According to r2SCAN+U, mullite-type Bi₂Fe₂Al₂O₉ has a theoretical minimum direct energy gap of 3.28 eV and a theoretical Eg (with SOC) of 3.10 eV. At the DFT-LDA level, Hg₃ZnTe₄ (No. 121) shows a softest optical mode frequency at q = 0 (negative if unstable) of 23.67 cm-1. At the r2SCAN shifted to the HSE06 gap with spin–orbit coupling level, Na₅I₄Cl (No. 139) shows a direct absorption edge (α = 1 μm⁻¹) of 4.52 eV, a theoretical offset of the absorption onset above the band gap of 0.08 eV, a direct absorption edge (α = 10 μm⁻¹) of 5.81 eV, an absorption coefficient at 589 nm from direct transitions of 0.00 per μm and an ideal PCE at 0.5 μm absorber thickness (direct transitions only) of 0.0 %. At the r2SCAN+rVV10 level, Fr₄AlSbCl₁₂ (No. 123) shows a ⟨V_Bader⟩(Fr) of 39.5 Å³, a ⟨V_Bader⟩(Al) of 4.3 Å³, a ⟨V_Bader⟩(Sb) of 12.2 Å³ and a ⟨V_Bader⟩(Cl) of 31.3 Å³.